α-KHF2 by hybrid DFT (HSE06) => computed maximum gap around the Fermi energy 9.393 eV, computed E_LUMO − E_HOMO 9.393 eV